Crystal	Space group	System	Theory	Remark	Result
Cu₂ZnMnS₄	No. 121	temperature: 300 K	DFT-r2SCAN	metallic, and in good metals electrons carry most of the heat; the lattice part leaves out scattering by electrons, so may be too high	intragranular κ_lat along the a axis (grain size 100 nm) 4.9 W/(m K); lattice thermal conductivity κL of an individual 100 nm crystallite along the b axis 4.9 W/(m K); c-axis κph within one 100 nm crystallite 4.8 W/(m K)
Sr₄CoNbO₈	No. 65	temperature: 300 K	r²SCAN+U	-	intragranular κ_lat along the a axis (grain size 100 nm) 4.8 W/(m K); lattice thermal conductivity κL of an individual 100 nm crystallite along the b axis 3.6 W/(m K); c-axis κph within one 100 nm crystallite 4.6 W/(m K)
AgCd2GaS4	Pmn21	at 300 K	DFT-r2SCAN	-	intragranular κ_lat along the a axis (grain size 100 nm) 1.2 W/(m K); lattice thermal conductivity κL of an individual 100 nm crystallite along the b axis 1.0 W/(m K); c-axis κph within one 100 nm crystallite 1.1 W/(m K)
CrO(SeO4)	P-1	at 600 K	DFT-r2SCAN	-	intragranular κ_lat along the a axis (grain size 100 nm) 1.9 W/(m K); lattice thermal conductivity κL of an individual 100 nm crystallite along the b axis 1.9 W/(m K); c-axis κph within one 100 nm crystallite 2.8 W/(m K)
Ag₂NiRhF₈	No. 10	temperature: 300 K	r²SCAN+U	-	intragranular κ_lat along the a axis (grain size 100 nm) 1.1 W/(m K); lattice thermal conductivity κL of an individual 100 nm crystallite along the b axis 2.4 W/(m K); c-axis κph within one 100 nm crystallite 1.3 W/(m K)
phase A (Mg₇Si₂O₈(OH)₆)	-	temperature: 300 K	DFT-r2SCAN	-	intragranular κ_lat along the a axis (grain size 100 nm) 3.5 W/(m K); lattice thermal conductivity κL of an individual 100 nm crystallite along the b axis 3.5 W/(m K); c-axis κph within one 100 nm crystallite 4.0 W/(m K)
Zn₂Mn(PO₄)₂	No. 14	temperature: 300 K	r²SCAN+U	-	intragranular κ_lat along the a axis (grain size 100 nm) 2.0 W/(m K); lattice thermal conductivity κL of an individual 100 nm crystallite along the b axis 1.4 W/(m K); c-axis κph within one 100 nm crystallite 1.9 W/(m K)
BaSr₂AlO₄F	No. 140	temperature: 300 K	DFT-r2SCAN	-	intragranular κ_lat along the a axis (grain size 100 nm) 2.7 W/(m K); lattice thermal conductivity κL of an individual 100 nm crystallite along the b axis 2.7 W/(m K); c-axis κph within one 100 nm crystallite 2.6 W/(m K)
AlSiCN	No. 156	temperature: 300 K	DFT-r2SCAN	-	intragranular κ_lat along the a axis (grain size 100 nm) 92 W/(m K); lattice thermal conductivity κL of an individual 100 nm crystallite along the b axis 92 W/(m K); c-axis κph within one 100 nm crystallite 60 W/(m K)
Al₂(SeO₃)₃	No. 176	temperature: 300 K	DFT-r2SCAN	-	intragranular κ_lat along the a axis (grain size 100 nm) 1.9 W/(m K); lattice thermal conductivity κL of an individual 100 nm crystallite along the b axis 1.9 W/(m K); c-axis κph within one 100 nm crystallite 7.8 W/(m K)
alpha-ThCl₄	-	temperature: 300 K	r²SCAN+rVV10	-	intragranular κ_lat along the a axis (grain size 100 nm) 0.98 W/(m K); lattice thermal conductivity κL of an individual 100 nm crystallite along the b axis 0.98 W/(m K); c-axis κph within one 100 nm crystallite 1.9 W/(m K)
NaIO₃	No. 62	temperature: 300 K	DFT-r2SCAN	-	intragranular κ_lat along the a axis (grain size 100 nm) 1.3 W/(m K); lattice thermal conductivity κL of an individual 100 nm crystallite along the b axis 1.6 W/(m K); c-axis κph within one 100 nm crystallite 1.3 W/(m K)
Cu₃Nb₂O₈	No. 2	temperature: 600 K	DFT-r2SCAN	-	intragranular κ_lat along the a axis (grain size 100 nm) 2.0 W/(m K); lattice thermal conductivity κL of an individual 100 nm crystallite along the b axis 1.5 W/(m K); c-axis κph within one 100 nm crystallite 2.0 W/(m K)
Ca₃CrN₃	No. 63	temperature: 300 K	DFT-r2SCAN	-	intragranular κ_lat along the a axis (grain size 100 nm) 4.8 W/(m K); lattice thermal conductivity κL of an individual 100 nm crystallite along the b axis 5.1 W/(m K); c-axis κph within one 100 nm crystallite 6.5 W/(m K)
BiInS₃	No. 62	temperature: 300 K	r²SCAN+rVV10	-	intragranular κ_lat along the a axis (grain size 100 nm) 0.88 W/(m K); lattice thermal conductivity κL of an individual 100 nm crystallite along the b axis 2.0 W/(m K); c-axis κph within one 100 nm crystallite 0.65 W/(m K)
BaFe₂(P₂O₇)₂	No. 15	temperature: 300 K	r²SCAN+U	-	intragranular κ_lat along the a axis (grain size 100 nm) 1.6 W/(m K); lattice thermal conductivity κL of an individual 100 nm crystallite along the b axis 1.1 W/(m K); c-axis κph within one 100 nm crystallite 1.6 W/(m K)
Ba₃Nb₂VO₉	No. 164	temperature: 300 K	r²SCAN+U	-	intragranular κ_lat along the a axis (grain size 100 nm) 4.6 W/(m K); lattice thermal conductivity κL of an individual 100 nm crystallite along the b axis 4.6 W/(m K); c-axis κph within one 100 nm crystallite 4.3 W/(m K)
CdZr₄(PO₄)₆	No. 148	temperature: 300 K	DFT-r2SCAN	-	c-axis κph within one 100 nm crystallite 1.0 W/(m K)
Sr₂MnSn₂O₈	No. 12	temperature: 600 K	r²SCAN+U	-	intragranular κ_lat along the a axis (grain size 100 nm) 2.5 W/(m K); lattice thermal conductivity κL of an individual 100 nm crystallite along the b axis 3.9 W/(m K); c-axis κph within one 100 nm crystallite 3.3 W/(m K)
K₂AgSb	No. 63	temperature: 300 K	r²SCAN+rVV10	-	intragranular κ_lat along the a axis (grain size 100 nm) 0.74 W/(m K); lattice thermal conductivity κL of an individual 100 nm crystallite along the b axis 0.73 W/(m K); c-axis κph within one 100 nm crystallite 1.0 W/(m K)
Ga₂SeS₂	No. 44	temperature: 600 K	DFT-r2SCAN	-	intragranular κ_lat along the a axis (grain size 100 nm) 5.8 W/(m K); lattice thermal conductivity κL of an individual 100 nm crystallite along the b axis 2.5 W/(m K); c-axis κph within one 100 nm crystallite 1.8 W/(m K)
MgB₁₂C₂	No. 15	temperature: 600 K	DFT-r2SCAN	-	intragranular κ_lat along the a axis (grain size 100 nm) 15 W/(m K); lattice thermal conductivity κL of an individual 100 nm crystallite along the b axis 10 W/(m K); c-axis κph within one 100 nm crystallite 14 W/(m K)
LaYZn₂As₂O₂	No. 99	temperature: 300 K	DFT-r2SCAN	-	intragranular κ_lat along the a axis (grain size 100 nm) 4.7 W/(m K); lattice thermal conductivity κL of an individual 100 nm crystallite along the b axis 4.7 W/(m K); c-axis κph within one 100 nm crystallite 1.2 W/(m K)
SrZnAs2O7	P21/c	at 300 K	DFT-r2SCAN	-	intragranular κ_lat along the a axis (grain size 100 nm) 1.9 W/(m K); lattice thermal conductivity κL of an individual 100 nm crystallite along the b axis 1.8 W/(m K); c-axis κph within one 100 nm crystallite 1.6 W/(m K)
MgVO2	R-3m	at 300 K	r²SCAN+U	-	intragranular κ_lat along the a axis (grain size 100 nm) 21 W/(m K); lattice thermal conductivity κL of an individual 100 nm crystallite along the b axis 21 W/(m K); c-axis κph within one 100 nm crystallite 16 W/(m K)
Ba₂Zn₇F₁₈	No. 2	temperature: 300 K	DFT-r2SCAN	-	intragranular κ_lat along the a axis (grain size 100 nm) 1.5 W/(m K); lattice thermal conductivity κL of an individual 100 nm crystallite along the b axis 1.6 W/(m K); c-axis κph within one 100 nm crystallite 1.6 W/(m K)
Cu₂BeSnTe₄	No. 82	temperature: 300 K	r²SCAN+rVV10	-	intragranular κ_lat along the a axis (grain size 100 nm) 4.6 W/(m K); lattice thermal conductivity κL of an individual 100 nm crystallite along the b axis 4.6 W/(m K); c-axis κph within one 100 nm crystallite 3.4 W/(m K)
Y₂SnTe₄	No. 12	temperature: 300 K	r²SCAN+rVV10	-	intragranular κ_lat along the a axis (grain size 100 nm) 0.74 W/(m K); lattice thermal conductivity κL of an individual 100 nm crystallite along the b axis 1.1 W/(m K); c-axis κph within one 100 nm crystallite 0.71 W/(m K)
Sc₂(TeO₃)₃	No. 176	temperature: 300 K	DFT-r2SCAN	-	intragranular κ_lat along the a axis (grain size 100 nm) 0.88 W/(m K); lattice thermal conductivity κL of an individual 100 nm crystallite along the b axis 0.88 W/(m K); c-axis κph within one 100 nm crystallite 2.4 W/(m K)
CaMoN₃	No. 12	temperature: 300 K	DFT-r2SCAN	-	intragranular κ_lat along the a axis (grain size 100 nm) 3.6 W/(m K); lattice thermal conductivity κL of an individual 100 nm crystallite along the b axis 7.7 W/(m K); c-axis κph within one 100 nm crystallite 4.7 W/(m K)
Al₂WO₆	No. 136	temperature: 600 K	DFT-r2SCAN	-	intragranular κ_lat along the a axis (grain size 100 nm) 5.0 W/(m K); lattice thermal conductivity κL of an individual 100 nm crystallite along the b axis 5.0 W/(m K); c-axis κph within one 100 nm crystallite 4.4 W/(m K)
MnScInS₄	No. 74	temperature: 600 K	DFT-r2SCAN	-	intragranular κ_lat along the a axis (grain size 100 nm) 1.6 W/(m K); lattice thermal conductivity κL of an individual 100 nm crystallite along the b axis 1.9 W/(m K); c-axis κph within one 100 nm crystallite 1.6 W/(m K)